Simulation summary

Compound  Symmetry  System  Theory  Surface ionization energy [eV]
piemontite (Ca2MnAl2Si3O12(OH))  -  (001) face, outermost layer a half-occupied layer of Al, subsurface CaO, from the bulk band edges  r²SCAN+U  5.93
Ba3Lu4O9  R32  (10-11) surface, ending in 2 O over Ba, from the bulk band edges  HSE  5.58
Rb2AgNbS4 (rubidium silver niobium sulfide)  Fddd  (011) face, outermost layer Rb, subsurface S, from the bulk band edges  HSE  4.80
SrCaSn  Pnma  (101) surface, ending in SrSn over Sr, from the bulk band edges  HSE  3.12
K2PdF3Br(010)  Amm2  9.9 Å film  r²SCAN+D3(BJ)  5.40
zircon-type scandium orthovanadate(100)  I41/amd  outermost layer O, subsurface ScVO2, from the bulk band edges  r²SCAN  8.21
Ba4PdSb2 (barium palladium antimonide)  I-42d  (100) face  r²SCAN  3.07
Cs2Zn2STe2(110)  C2/m  8.2 Å film  GGA-PBEsol  3.93
CsAuTe (cesium gold telluride)  Pmma  (001) face  r²SCAN+rVV10  3.63
MgHgSi2As4(001)  I-4  outermost layer a half-occupied layer of HgSi, subsurface 2 As, from the bulk band edges  HSE  5.40
Ni2ScSbO6(11-20)  R3  outermost layer O, subsurface O, O and Ni2ScSb, from the bulk band edges  HSE  7.91
Zn3BeSe4 (zinc beryllium selenide)  I-42m  (102) face, outermost layer Se, subsurface Zn3BeSe2, from the bulk band edges  HSE  6.34
MoO(HSO4)(SO4)  P21/c  (100) face, outermost layer O, subsurface O and S, from the bulk band edges  r²SCAN+U+rVV10  8.67
C2H20CuLi2N6O22P6(001)  P-1  outermost layer H (out of LiH), subsurface HN (out of HNO), H (out of CH), N, C (out of CH), O (out of HNO), H, Li (out of LiH) and HN, from the bulk band edges  r²SCAN+rVV10  5.97
Ba2LaFe3O9 (barium lanthanum iron oxide)  P-3m1  (10-11) face, outermost layer FeO2, subsurface LaO, FeO2 and BaO, from the bulk band edges  r²SCAN  4.83
La2PdAs2 (lanthanum palladium arsenide)  P63/mmc  (11-28) face  r²SCAN  3.38